Computed values

Formula, Space group, Functional, Volume [Å³ per atom]
ZnRu₂Ge, "Fm3̄m, cubic", r²SCAN, 13.3
AuNiSe₂, "R3̄m, rhombohedral", r²SCAN, 20.5